ordered Sr1.5Ca0.5MnO4 (P4mm) / r2SCAN+U / magnetization M: 0.00 μ_B/atom